DFT results

[r2SCAN] Sr2MnGeO6 (space group Fm-3m): max. atomic moment = 2.45 Bohr magnetons, saturation magnetisation μ_0M_s = 0.00 T, lowest energy among non-FM spin configurations, referenced to FM = -17 meV per magnetic atom
[r2SCAN+rVV10 with HSE06 band edges] Mg3TeSe2 (space group Cc), Te on Se's site, site 4a at 0.39 0.25 0.63, in the growth that favours it most: energy of formation for net charge 0 with the electron chemical potential at the VBM = -0.04 eV
[PBEsol] MgSc2B6 (space group #191), (10-10) surface plane, 18.6 Å thick film: electronic DOS in a window of about ±0.2 eV centered on the Fermi energy = 0.230 states/eV per atom
[r2SCAN] Th2N2Te (space group #139): elastic shear modulus = 41.1 GPa, Young's modulus of elasticity = 106 GPa